Simulation summary

- orthorhombic HgCl2 [Pnma]: PBE+D3 unit cell volume (12 atoms) 332.9 Å³, volume per atom 27.74 Å³